* MgHfPd2Cd in No. 12: r2SCAN meta-GGA unit cell volume 356.4 Å³, number of formula units Z 4
* TaCr2 in No. 141: HSE12s unit cell volume 160.3 Å³, number of formula units Z 4
* Lu2(CN2)3 in C2/m: r2SCAN meta-GGA unit cell volume 325.4 Å³, number of atoms in the cell 22
* Cs3AsS3 in No. 160: DFT (PBEsol) unit cell volume (hexagonal axes) 710.9 Å³, number of atoms in the cell 21, volume per atom 33.85 Å³
* TiAg in P4/mmm: r2SCAN-L unit cell volume (Z = 1) 34.00 Å³
* MnFe in No. 65: DFT (PBEsol) (remark: doubtful) unit cell volume 125.0 Å³, number of formula units Z 6
* In2SeS in P3m1: PET-OMat-S+D3(BJ) (machine-learned potential) unit cell volume 221.3 Å³, number of formula units Z 2, volume per atom 27.67 Å³
* PbAl2O5 in Cmcm: r2SCANh unit cell volume 367.0 Å³, number of formula units Z 4
* Ti8BN7 in No. 225: r2SCAN meta-GGA unit cell volume (Z = 4) 619.5 Å³
* Nb2Ti3N5 in Immm: PET-OMat-S (machine-learned potential) unit cell volume (20 atoms) 204.0 Å³, volume per atom 10.20 Å³
* Li2CO3 in No. 12: DFT (PBEsol) unit cell volume 213.9 Å³, number of atoms in the cell 24, volume per atom 8.912 Å³
* HfTaVC3 in No. 15: optB88-vdW unit cell volume (Z = 4) 264.0 Å³, volume per atom 11.00 Å³
* Ta5NbS4O4 in No. 6: DFT (PBE) unit cell volume 236.9 Å³, number of formula units Z 1
* YNiB4 in No. 65: r2SCAN meta-GGA unit cell volume (Z = 4) 230.6 Å³
* HfZrTiTe3S3 in No. 1: r2SCAN+D3(BJ) unit cell volume (Z = 1) 237.0 Å³
* Nb4Mo in No. 87: r2SCAN meta-GGA unit cell volume (10 atoms) 174.8 Å³, volume per atom 17.48 Å³
* CdGePBi in I212121: BEEF-vdW unit cell volume (16 atoms) 473.2 Å³
* K2NaLiAg4I8 in No. 16: DFT (PBEsol) unit cell volume (16 atoms) 564.3 Å³
* SrMg14MnO16 in No. 47: r2SCAN+U unit cell volume 321.9 Å³, number of atoms in the cell 32
* ScHfPtZn in No. 99: optB88-vdW unit cell volume (Z = 1) 72.70 Å³, volume per atom 18.18 Å³
* Na2LiN3O6 in No. 44: SevenNet-l3i5 (machine-learned potential) unit cell volume 306.6 Å³, number of atoms in the cell 24
* Cd7Ge in P4/mmm: MACE-MPA-0 (machine-learned potential) unit cell volume 178.9 Å³, number of formula units Z 1
* VCoRu3Al3 in R-3m: r2SCAN meta-GGA unit cell volume (hexagonal axes) 307.9 Å³, number of formula units Z 3, volume per atom 12.83 Å³
* BaNbF6 in R-3m: r2SCAN meta-GGA unit cell volume (hexagonal axes, Z = 3) 574.3 Å³
* NbS2Cl2 in No. 12: r2SCAN+D3 unit cell volume (20 atoms) 432.4 Å³
* CSe2 in No. 64: r2SCAN+D3(BJ) unit cell volume (12 atoms) 346.4 Å³
* Ho5In3 in No. 55: r2SCAN meta-GGA unit cell volume 443.8 Å³, number of atoms in the cell 16
* yellow-phase RbPbI3: DFT (PBE) unit cell volume 922.0 Å³, number of formula units Z 4
* MnCoNiAl in F-43m: WC unit cell volume 185.4 Å³, number of formula units Z 4
* Co7Ge3 in No. 12: MACE-MPA-0 (machine-learned potential) unit cell volume (20 atoms) 230.9 Å³
* LaMoP3 in No. 40: SevenNet-0 (machine-learned potential) (remark: doubtful: it relaxed to a cell whose proportions differ from the given one's by over 8%) unit cell volume 470.3 Å³, number of formula units Z 4
* InGaAlN3 in No. 8: PET-OMAD-S+D3(BJ) (machine-learned potential) unit cell volume (12 atoms) 144.7 Å³